Simulation summary

MnRh [Cmmm, No. 65]
functional: r2SCAN meta-GGA
average net Bader charge per Mn atom: 0.72 e
average net Bader charge per Rh atom: -0.72 e

CuInSnSe4 [I-4, No. 82]
functional: r²SCAN+rVV10
average net Bader charge per Cu atom: 0.41 e
average net Bader charge per In atom: 1.10 e
average net Bader charge per Sn atom: 1.23 e
average net Bader charge per Se atom: -0.68 e

Ti4Ni15Zn [P4/mmm, No. 123]
functional: r2SCAN meta-GGA
average net Bader charge per Ti atom: 1.45 e
average net Bader charge per Ni atom: -0.41 e
average net Bader charge per Zn atom: 0.31 e

AlVMoO6 [P42nm, No. 102]
functional: r²SCAN+U
average net Bader charge per Al atom: 2.60 e
average net Bader charge per V atom: 2.26 e
average net Bader charge per Mo atom: 2.72 e
average net Bader charge per O atom: -1.26 e

YSc2PdO [P4/mmm, No. 123]
functional: r2SCAN meta-GGA
average net Bader charge per Y atom: 1.55 e
average net Bader charge per Sc atom: 1.39 e
average net Bader charge per Pd atom: -2.74 e
average net Bader charge per O atom: -1.58 e

InCrTe4 [C2/m]
functional: r²SCAN+rVV10
average net Bader charge per In atom: 0.74 e
average net Bader charge per Cr atom: 0.96 e
average net Bader charge per Te atom: -0.43 e

gamma-LiAlO2
functional: r2SCAN meta-GGA
average net Bader charge per Li atom: 0.90 e
average net Bader charge per Al atom: 2.56 e
average net Bader charge per O atom: -1.73 e

CrP2F [Cmcm]
functional: r2SCAN meta-GGA
average net Bader charge per Cr atom: 1.28 e
average net Bader charge per P atom: -0.22 e
average net Bader charge per F atom: -0.84 e